Calculated properties

Compound & Symmetry & Theory & Result \\
\hline
wurtzite InN & P63mc & revPBE+D3(BJ) & cell volume V 62.93 Å³; number of atoms in the cell 4 \\
CdMgSSe & Pmm2 & GGA-PBEsol & unit cell volume 100.9 Å³; number of formula units Z 1 \\